Simulation summary

tetragonal silver(I) iodide | r2SCAN + spin-orbit coupling | VB spin splitting 0.00 meV | spin-splitting coefficient αVB 0.00 eV Å | magnitude of the conduction-band spin splitting 0.00 meV | conduction-band spin-splitting constant α 0.00 eV Å
NaMg(SO4)F·2H2O [P21/m] | r2SCAN | one-dimensional rms displacement of Na atoms at 0 K 0.073 Å | one-dimensional rms displacement of Mg atoms at 0 K 0.053 Å | one-dimensional rms displacement of H atoms at 0 K 0.138 Å | one-dimensional rms displacement of S atoms at 0 K 0.045 Å | one-dimensional rms displacement of O atoms at 0 K 0.067 Å | one-dimensional rms displacement of F atoms at 0 K 0.063 Å
Hf(TeO3)2 [P21] | r2SCAN+rVV10 | volume per atom 15.3 Å³/atom
Sr2AuZn4Ge3 [P-4m2] | r2SCAN | per-atom electron population of the occupied Au(5d) states 9.7 | DOS-weighted average of E − EF over occupied Au 5d states -4.76 eV | per-atom electron population of the occupied Zn(3d) states 10 | DOS-weighted average of E − EF over occupied Zn 3d states -7.64 eV | per-atom electron population of the occupied Ge(4s) states 1.7 | DOS-weighted average of E − EF over occupied Ge 4s states -8.64 eV
Ca2NiGe [R3m] | r2SCAN+rVV10 | nickel electric field gradient (Vzz) 4.23 ×10²¹ V/m² | Ni quadrupolar asymmetry parameter ηQ 0.00 | Ni NQCC (absolute value) 16.6 MHz | max. NQR freq. (Ni) 8.28 MHz | germanium electric field gradient (Vzz) 8.62 ×10²¹ V/m² | Ge quadrupolar asymmetry parameter ηQ 0.00
NbRu3(100) surface [I4/mmm], 7.7 Å thick layer | PBEsol | surface formation energy 3.05 J/m2
Ni(VO)2(PO4)2·4H2O [I4/m], Ni and V on each other's sites, charge: 0 | r2SCAN+U | total energy change on exchanging the positions of two nearby atoms 0.68 eV
La3Pt2In3(10-10) surface [P-62m], 13.5 Å thick layer | optPBE-vdW (remark: doubtful: it includes the strain energy of another functional's geometry) | surface formation energy 1.14 J/m2